{"compound": "trigonal In2Mg2Se5", "space_group": "#164", "system": "wavelength: 670, thickness: 2000, diameter: 20, bias: 3, gap: HSE06, bands: semilocal, shift: 0.38", "method": "a photodiode's simulation (drift-diffusion from r2SCAN+rVV10 and HSE06, with an input set by hand)", "remark": "with an input set by hand", "photodiode bandwidth [GHz]": 0.99, "quantum efficiency at 670 nm [%]": 68, "bandwidth-efficiency product [GHz]": 0.67, "saturation current density [A/cm²]": 225.0}
{"compound": "orthorhombic In4Te3", "space_group": "#58", "method": "a photodiode's simulation (drift-diffusion, with HSE06's gap and AMSET on r2SCAN's bands)", "photodiode bandwidth [GHz]": 6.63, "bandwidth-efficiency product [GHz]": 6.63, "saturation current density [A/cm²]": 889.9, "quantum efficiency at 670 nm [%]": 100}